Simulation summary

Crystal  Space group  Functional  Result
Hf2SnS6  No. 162  r²SCAN+D3(BJ)  cell volume 205.4 Å³; number of formula units Z 1
LaPd3Rh4O12  No. 204  DFT-r2SCAN  cell volume (40 atoms) 434.0 Å³
hafnium germanate  No. 88  r²SCAN+rVV10  cell volume 246.2 Å³; number of formula units Z 4
Pb2CdS2Se  No. 12  DFT-r2SCAN  cell volume 612.5 Å³; number of formula units Z 4
B4PAsSb2  Amm2  DFT-r2SCAN  cell volume 244.3 Å³; number of atoms in the cell 16
Mg(OH)F  Pnma  r²SCAN+rVV10  cell volume 141.8 Å³; number of formula units Z 4; volume per atom 8.860 Å³
InGa3TeSe3  No. 8  rVV10  cell volume 457.2 Å³; number of atoms in the cell 16
BaTi2Sb2S  P4/mmm  DFT-PBEsol  cell volume 142.6 Å³; number of formula units Z 1
Ga2Se3S2  No. 8  DFT-PBEsol  cell volume (14 atoms) 315.7 Å³
Al4BP5  No. 8  vdW-DF-C09  cell volume 376.4 Å³; number of atoms in the cell 20
Ag4Zn4Pt3O12  No. 160  DFT-HSE06  cell volume (hexagonal axes) 909.4 Å³; number of formula units Z 3
In2NAs  P-4m2  DFT-PBE  cell volume 88.11 Å³; number of formula units Z 1
Mg2CoRhNi4C2  No. 139  PET-OMat-S (machine-learned potential)  cell volume 227.9 Å³; number of formula units Z 2; volume per atom 11.39 Å³
Zr2N2S  No. 194  PET-OMAD-S (machine-learned potential)  cell volume (10 atoms) 142.2 Å³
Y4CBrCl4  No. 12  r²SCAN+rVV10  cell volume 476.8 Å³; number of atoms in the cell 20
TaNb2Au6  R-3m  OFR2  cell volume (hexagonal axes) 456.0 Å³; number of formula units Z 3
Nb2Co3Ge  No. 194  DFT-PBE  cell volume (Z = 2) 159.5 Å³
BaCu2O2  No. 141  DFT-HSE06  cell volume (Z = 4) 332.6 Å³
cubic CsSnBr3  Pm-3m  DFT-r2SCAN  cell volume (Z = 1) 197.5 Å³
Zr6MoTe2  No. 189  DFT-r2SCAN  cell volume 198.0 Å³; number of atoms in the cell 9
copper(I) dicyanamide  No. 63  DFT (LDA)  cell volume (24 atoms) 273.6 Å³
NaMnSi2O6  C2/c  DFT-r2SCAN  cell volume 424.4 Å³; number of formula units Z 4
Co3Pd  No. 187  PET-OMat-S (machine-learned potential)  cell volume (4 atoms) 48.58 Å³; volume per atom 12.14 Å³
Li2ZnSiS4  I-4  DFT-PBEsol  cell volume 304.9 Å³; number of atoms in the cell 16